## rhombohedral InPd4Mn2Sb in #166
DFT (PBEsol) results
total spin moment per formula unit: 8.44 μB

## SrGe2As2 in R-3m
DFT (r2SCAN) results
total spin moment per formula unit: 0.00 μB